Within r2SCAN+rVV10, LaSF (001)/hexagonal BN (0001) is found to have a work of separation of 0.30 J m-2, a shortest nearest-neighbor distance across the interface of 3.43 Å and an interface dipole potential of 0.35 eV. Within r2SCAN+rVV10, Cu (100)/polar orthorhombic ZrO2 (110), coincidence cell 3 (remark: this method failed a lab check: work of separation) is found to have a work of separation of 1.52 J m-2. YNiSb (110)/Xe (110) was studied in r2SCAN+rVV10, where its work of separation equals 0.282 J m-2, its shortest nearest-neighbor distance across the interface equals 3.35 Å and its interface dipole potential equals 1.00 eV. AlP (110)/MoSe2 (0001) was studied in r2SCAN+rVV10, where its work of separation equals 0.245 J m-2, its shortest nearest-neighbor distance across the interface equals 3.38 Å and its interface dipole potential equals 0.00298 eV. KrF2 (112)/PbZrO3 (100) was studied in r2SCAN+rVV10, where its work of separation equals 2.56 J m-2, its shortest nearest-neighbor distance across the interface equals 2.00 Å and its interface dipole potential equals 3.74 eV. Within r2SCAN+rVV10, Cr3Si (100)/VN (100) is found to have a work of separation of 2.88 J m-2, a shortest nearest-neighbor distance across the interface of 1.94 Å and a work function difference (Cr3Si minus VN) of 0.39 eV. Within r2SCAN+rVV10, Fd-3m Si(110) on Pnma YFeO3(100) is found to have a work of separation of 2.69 J m-2, a shortest nearest-neighbor distance across the interface of 1.69 Å and an interface dipole potential of 0.957 eV. Within r2SCAN+rVV10, LaNi2 (111)/Cu (111) is found to have a work of separation of 2.76 J m-2, a shortest nearest-neighbor distance across the interface of 2.54 Å and a work function difference (LaNi2 minus Cu) of -1.52 eV. Within r2SCAN+rVV10, Nb2Se3 (10-1)/Cu3NbSe4 (110) (remark: this method failed a lab check: work of separation) is found to have a work of separation of 0.46 J m-2. BaS (100)/HgCdTe2 (001) [zincblende (100)] was studied in r2SCAN+rVV10, where its work of separation equals 0.47 J m-2, its shortest nearest-neighbor distance across the interface equals 2.71 Å and its interface dipole potential equals -1.20 eV. Within r2SCAN+rVV10, SrF2 (111)/trigonal La2O3 (0001) is found to have a work of separation of 1.24 J m-2, a shortest nearest-neighbor distance across the interface of 2.48 Å and an interface dipole potential of 0.294 eV. Within r2SCAN+rVV10, ZnTe (110)/AlAs (100) is found to have a work of separation of 0.84 J m-2, a shortest nearest-neighbor distance across the interface of 2.32 Å and an interface dipole potential of -1.17 eV. Within r2SCAN+rVV10, P21/m HfS3(001) on I4/mmm Ba4As2O(001) is found to have a work of separation of 0.58 J m-2, a shortest nearest-neighbor distance across the interface of 3.08 Å and an interface dipole potential of 1.52 eV. Ag (110)/Sc2O3 (110) was studied in r2SCAN+rVV10 (remark: this method failed a lab check: work of separation), where its work of separation equals 0.90 J m-2. Within r2SCAN+rVV10, Zn (0001)/Sr-terminated SrMoO3 (001) is found to have a work of separation of 0.96 J m-2, a work of adhesion (limited to the metal's work of cohesion) of 0.96 J m-2 and an interfacial spacing d of 2.90 Å. PbF2 (111)/Rb2PtS2 (011) was studied in r2SCAN+rVV10, where its work of separation equals 0.413 J m-2, its shortest nearest-neighbor distance across the interface equals 2.64 Å and its interface dipole potential equals 1.36 eV. Rh (100)/TbMg (100), coincidence cell 2 was studied in r2SCAN+rVV10, where its work of separation equals 4.68 J m-2, its shortest nearest-neighbor distance across the interface equals 2.77 Å and its work function difference (Rh minus TbMg) equals 2.28 eV. Within r2SCAN+rVV10, LaCuOSe (101)/Y2SiO5 (11-1) is found to have a work of separation of 1.31 J m-2, a shortest nearest-neighbor distance across the interface of 2.13 Å and an interface dipole potential of -0.218 eV. Within r2SCAN+rVV10, Imma Zn2SnO4(001) [spinel (100)] on P63/mmc YCuO2(11-22) is found to have a work of separation of 1.59 J m-2, a shortest nearest-neighbor distance across the interface of 1.97 Å and an interface dipole potential of 1.04 eV. HfS2 (0001)/Cu2MgSiS4 (010) was studied in r2SCAN+rVV10, where its work of separation equals 0.298 J m-2, its shortest nearest-neighbor distance across the interface equals 2.43 Å and its interface dipole potential equals -0.0927 eV. Within r2SCAN+rVV10, Y(0001) on HfC(001) (rock salt structure) is found to have a work of separation of 2.66 J m-2, a work of adhesion (limited to the metal's work of cohesion) of 2.42 J m-2, an angle of contact of 0 ° and an interfacial spacing d of 2.35 Å. Within r2SCAN+rVV10, Cmc21 WP2(010) on P4/nmm ZrS(001) is found to have a work of separation of 0.98 J m-2, a shortest nearest-neighbor distance across the interface of 2.55 Å and a work function difference (WP2 minus ZrS) of 1.71 eV. SrN6 (113)/InAs (110) was studied in r2SCAN+rVV10, where its work of separation equals 0.38 J m-2, its shortest nearest-neighbor distance across the interface equals 2.45 Å and its interface dipole potential equals -0.88 eV. Ba2PCl (01-12)/BiF3 (101), coincidence cell 2 was studied in r2SCAN+rVV10, where its work of separation equals 0.407 J m-2, its shortest nearest-neighbor distance across the interface equals 2.69 Å and its interface dipole potential equals -1.44 eV. P6/mmm TaB2(10-12) on I-43m Ca4Al6O13(100) was studied in r2SCAN+rVV10 (remark: this method failed a lab check: work of separation), where its work of separation equals 1.56 J m-2. Within r2SCAN+rVV10, I-42d SiO2(101) on P-3m1 CaCd2Sb2(10-11) is found to have a work of separation of 0.58 J m-2, a shortest nearest-neighbor distance across the interface of 2.22 Å and an interface dipole potential of 0.94 eV. Ti3AlC (100)/MgO (100), coincidence cell 2 was studied in r2SCAN+rVV10 (remark: this method failed a lab check: work of separation), where its work of separation equals 0.849 J m-2. Within r2SCAN+rVV10, P-3m1 ZrTe2(0001) on Pnma PbCl2(101) (remark: this method failed a lab check: work of separation) is found to have a work of separation of 0.23 J m-2. Within r2SCAN+rVV10, PrScO3 (101)/Ge (100), coincidence cell 3 is found to have a work of separation of 1.61 J m-2, a shortest nearest-neighbor distance across the interface of 1.84 Å and an interface dipole potential of -1.94 eV. PdCu3 (110)/GdAlO3 (100) was studied in r2SCAN+rVV10 (remark: this method failed a lab check: work of separation), where its work of separation equals 1.76 J m-2. CaAgP (10-10)/SnS2 (0001) was studied in r2SCAN+rVV10, where its work of separation equals 0.78 J m-2, its shortest nearest-neighbor distance across the interface equals 2.68 Å and its interface dipole potential equals -1.81 eV. Within r2SCAN+rVV10, Li2CN2 (100)/SnO2 (110) is found to have a work of separation of 1.13 J m-2, a shortest nearest-neighbor distance across the interface of 2.05 Å and an interface dipole potential of -1.60 eV.